{"formula": "Ba₂ZnO₃", "sg": "P3̄m1, No. 164", "xc": "r²SCAN", "electron effective mass [m₀]": 0.37}
{"formula": "Li₃Sc₂TiS₆", "sg": "C2/m, No. 12", "xc": "r²SCAN", "electron effective mass [m₀]": 0.85}
{"formula": "Fr₂KYF₆", "sg": "Fm3̄m, No. 225", "xc": "r²SCAN", "electron effective mass [m₀]": 0.43}
{"formula": "C₁₂H₈AuN₅O₃", "sg": "C2, No. 5", "xc": "r2SCAN+D3(BJ)", "electron effective mass [m₀]": 3.90}
{"formula": "ScB₄P₅", "sg": "I4̄, No. 82", "xc": "r²SCAN", "electron effective mass [m₀]": 0.60}
{"formula": "TlAl(BO₃)₂", "sg": "R3̄, No. 148", "xc": "r²SCAN", "electron effective mass [m₀]": 0.84}
{"formula": "RaIn₂Br₆", "sg": "R3, No. 146", "xc": "LAK", "electron effective mass [m₀]": 0.98}
{"formula": "ordered InSn₀.₅Ge₀.₅Br₃", "sg": "P4mm, No. 99", "xc": "r2SCAN+rVV10", "electron effective mass [m₀]": 0.25}
{"formula": "K₂PBr₅", "sg": "C2, No. 5", "xc": "rMS-RPBEl", "remark": "doubtful", "electron effective mass [m₀]": 1.25}
{"formula": "KCuCl₂", "sg": "R3̄m, No. 166", "xc": "r2SCAN+rVV10", "electron effective mass [m₀]": 0.66}
{"formula": "La₂NiInO₆", "sg": "P2₁/c, No. 14", "xc": "r2SCAN+U", "electron effective mass [m₀]": 1.70}
{"formula": "K3CdIn3Br8", "sg": "R-3m", "xc": "r2SCAN+rVV10", "electron effective mass [m₀]": 1.00}
{"formula": "moskvinite KNa₂YSi₆O₁₅", "xc": "r²SCAN", "electron effective mass [m₀]": 0.51}
{"formula": "CsCaCuCl₄", "sg": "P2₁/m, No. 11", "xc": "r2SCAN+rVV10", "electron effective mass [m₀]": 0.45}
{"formula": "K₃Ce₂AcSe₆", "sg": "C2/m, No. 12", "xc": "r2SCAN+rVV10", "electron effective mass [m₀]": 25.00}
{"formula": "BaV₂PdO₈", "sg": "P3̄, No. 147", "xc": "optB86b-vdW+U", "remark": "doubtful", "electron effective mass [m₀]": 3.30}
{"formula": "chalcopyrite BeGeAs₂", "xc": "r2SCAN+rVV10", "electron effective mass [m₀]": 0.36}
{"formula": "C6H10CuN2O6S", "sg": "P-1", "xc": "r2SCAN+rVV10", "electron effective mass [m₀]": 22.00}
{"formula": "Sr₂AuP", "sg": "R3m, No. 160", "xc": "optB88-vdW", "electron effective mass [m₀]": 0.36}
{"formula": "Ba₂CaTe₃", "sg": "P3̄m1, No. 164", "xc": "r²SCAN", "electron effective mass [m₀]": 0.38}
{"formula": "CsGd(NH₂)₄", "sg": "Cc, No. 9", "xc": "r²SCAN", "electron effective mass [m₀]": 0.48}
{"formula": "Ca₂Zn₃Se₄Te", "sg": "R3m, No. 160", "xc": "PBEsol", "electron effective mass [m₀]": 0.14}
{"formula": "YCr(PO₄)₂", "sg": "P3̄m1, No. 164", "xc": "r2SCAN+U", "electron effective mass [m₀]": 6.90}
{"formula": "Na₂W₄O₁₃", "sg": "C2/m, No. 12", "xc": "r²SCAN", "electron effective mass [m₀]": 0.77}
{"formula": "LaZnAsO", "sg": "R3̄m, No. 166", "xc": "r²SCAN", "electron effective mass [m₀]": 0.38}
{"formula": "α-CF₄", "sg": "C2/c, No. 15", "case": "at p = 4 GPa", "xc": "rVV10", "electron effective mass [m₀]": 0.65}
{"formula": "KMg4PAs2", "sg": "P4/mmm", "case": "at 2 GPa", "xc": "HSE06", "remark": "doubtful", "electron effective mass [m₀]": 0.38}
{"formula": "Ba₂CdIn₂O₆", "sg": "C2/m, No. 12", "xc": "r²SCAN", "electron effective mass [m₀]": 0.38}
{"formula": "Ag₂HgGeS₂Te₂", "sg": "C2, No. 5", "xc": "r²SCAN", "electron effective mass [m₀]": 0.07}
{"formula": "BaCeCrN₄", "sg": "P2₁/m, No. 11", "xc": "r²SCAN", "electron effective mass [m₀]": 12.00}
{"formula": "Ba2In2O5", "sg": "Ima2", "xc": "r²SCAN", "electron effective mass [m₀]": 0.29}
{"formula": "ordered Ba₂SeBr₀.₅Cl₁.₅", "sg": "Cm, No. 8", "xc": "PBEsol", "remark": "doubtful", "electron effective mass [m₀]": 0.60}